1. Ca3NiSi3 (C2/m): DFT-r2SCAN real part of the relative permittivity at 633 nm 6.6, ε_2 at 633 nm 14
2. HfTaMo (Amm2): DFT-r2SCAN real part of the relative permittivity at 633 nm 0.45, ε_2 at 633 nm 31
3. RhSbSe (Pmn21): DFT-r2SCAN real part of the relative permittivity at 633 nm 20, ε_2 at 633 nm 19
4. LaInGe (P3m1): DFT-r2SCAN real part of the relative permittivity at 633 nm 11, ε_2 at 633 nm 18
5. BaSn5 (P6/mmm): DFT-r2SCAN real part of the relative permittivity at 633 nm -11, ε_2 at 633 nm 17
6. La4ScGa5 (P4/mmm): DFT-r2SCAN real part of the relative permittivity at 633 nm -3.4, ε_2 at 633 nm 26
7. ScTa4C4 (I4/m): DFT-r2SCAN real part of the relative permittivity at 633 nm 1.8, ε_2 at 633 nm 18
8. AgGa6Al2 (P-6m2): DFT-r2SCAN real part of the relative permittivity at 633 nm -58, ε_2 at 633 nm 17